orthorhombic BaAg₂SiS₃Se (space group Cmm2) by HSE06 → unit cell volume 771.0 Å³, number of formula units Z 4
tetragonal W₂Au₃Zn (space group P4/mmm) by PBEsol → unit cell volume 94.60 Å³, number of formula units Z 1, volume per atom 15.77 Å³
tetragonal Ti₃Pt₁₂Cu (space group P4/mmm) by r2SCAN+rVV10 → unit cell volume 235.7 Å³, number of atoms in the cell 16
monoclinic GaZrO₄ (space group P2₁/c) by r²SCAN → unit cell volume 573.6 Å³, number of formula units Z 8, volume per atom 11.95 Å³
B2 ZrRu (space group Pm3̄m) by BEEF-vdW → unit cell volume (2 atoms) 35.22 Å³
RhZn5 (space group Immm) by r²SCAN → unit cell volume 162.7 Å³, number of atoms in the cell 12
bct Sn (space group I4/mmm) by r2SCAN+rVV10 → unit cell volume (2 atoms) 53.80 Å³
RaAg3(PO4)2 (space group C2/m) by r²SCAN → unit cell volume 390.9 Å³, number of atoms in the cell 28
monoclinic B₄NP₂As (space group Pm) by PET-MAD-S 1.6 (machine-learned potential) → unit cell volume 85.05 Å³, number of atoms in the cell 8
orthorhombic TiHf₂VSi₄ (space group Pmmm) by PBEsol → unit cell volume (Z = 1) 121.7 Å³
Nb3Ru4Mo (space group P4/mmm) by PBEsol → unit cell volume 122.1 Å³, number of atoms in the cell 8, volume per atom 15.26 Å³
cubic Rb₆MgBr₈ (space group Fm3̄m) by r²SCAN → unit cell volume (60 atoms) 2515 Å³, volume per atom 41.92 Å³
hexagonal NaTaWB₆ (space group P6̄m2) by r²SCAN → unit cell volume (Z = 1) 81.09 Å³
In4NPAs2 (space group P-42m) by PBEsol → unit cell volume (8 atoms) 190.7 Å³, volume per atom 23.84 Å³
cubic NbNiCd (space group F4̄3m) by TPSS → unit cell volume (Z = 4) 211.0 Å³
monoclinic Li₅V₂N₅ (space group C2/m) by r²SCAN → unit cell volume 235.2 Å³, number of formula units Z 2, volume per atom 9.800 Å³
rucklidgeite (PbBi₂Te₄) (space group R3̄m) by r2SCAN+rVV10 → unit cell volume (hexagonal axes) 726.8 Å³, number of formula units Z 3, volume per atom 34.61 Å³
CaF2-type NiSi₂ by r²SCAN → unit cell volume (12 atoms) 156.1 Å³
tetragonal Pt(NH₃)₄Cl₂ (space group I4/mmm) by r2SCAN+rVV10 → unit cell volume 840.6 Å³, number of atoms in the cell 76
orthorhombic CdZn₂O₃ (space group Imm2) by vdW-DF3-opt2 → unit cell volume (Z = 2) 160.0 Å³
rhombohedral Y₃InO₆ (space group R3̄) by r2SCAN+rVV10 → unit cell volume (hexagonal axes) 861.6 Å³, number of formula units Z 6
CuWSe4 (space group P2/m) by rev-vdW-DF2 → unit cell volume 126.2 Å³, number of formula units Z 1
monoclinic CdTe (space group Cm) by r²SCAN → unit cell volume (Z = 6) 423.2 Å³
trigonal In₂PAs (space group P3m1) by GFN1-xTB (tight binding) → unit cell volume (4 atoms) 109.0 Å³
tetragonal BaRaTe₆ (space group P4̄) by r²SCAN → unit cell volume 297.3 Å³, number of formula units Z 1, volume per atom 37.16 Å³
rhombohedral AlI₃ (space group R3̄) by HSE06+D3 → unit cell volume (hexagonal axes) 793.4 Å³, number of atoms in the cell 24
trigonal Au₄CuAgSn₆ (space group P3m1) by PBEsol → unit cell volume 261.1 Å³, number of atoms in the cell 12
rhombohedral Zr₂NCl₂ (space group R3̄m) by rev-vdW-DF2 → unit cell volume (hexagonal axes, Z = 3) 267.8 Å³
Ti2Mo3Si3 (space group Ibam) by MACE-MPA-0 (machine-learned potential) → unit cell volume 466.6 Å³, number of formula units Z 4
monoclinic LaRuGeSi (space group P2₁/m) by MACE-MPA-0 (machine-learned potential) → unit cell volume (8 atoms) 158.1 Å³, volume per atom 19.77 Å³
Na3Cd11 (space group Immm) by r2SCAN+rVV10 → unit cell volume (Z = 2) 673.7 Å³
hexagonal CaNi₅ (space group P6/mmm) by SevenNet-0 (machine-learned potential) → unit cell volume 81.89 Å³, number of atoms in the cell 6